- BiNbF10 (#2): r²SCAN+rVV10 number of electrons in occupied 6s states per Bi atom 0.9, normalized first moment of the occupied Bi 6s projected density of states about the VBM -7.76 eV, number of electrons in occupied 6p states per Bi atom 0.8, normalized first moment of the occupied Bi 6p projected density of states about the VBM -3.15 eV, number of electrons in occupied 4d states per Nb atom 2.2, normalized first moment of the occupied Nb 4d projected density of states about the VBM -3.19 eV
- AgMgVSO3 (#1): r²SCANh calculated bandgap energy 2.87 eV
- Sr6In5 (#71): r2SCAN number of electrons in occupied 5s states per In atom 1.7, occupied In 5s band center relative to the Fermi level -5.14 eV, number of electrons in occupied 5p states per In atom 2.8, occupied In 5p band center relative to the Fermi level -1.17 eV
- Sc2IrO6 (#136), j: 1.1, double counting: following, bands: r2scan, kelvin: 600: r²SCAN+DMFT at 600 K with J = 1.1 eV and no U on the anions share of the density of states projected onto magnetic ions at the poorer gap edge in dynamical mean-field theory (0 if there is no gap or a wide band sets it) 34 %